GW (G0W0 from r2SCAN) predicts that CuTiO3 in P-1 has a Z(VBM) of 0.70 and a QP weight at the CBM of 0.67.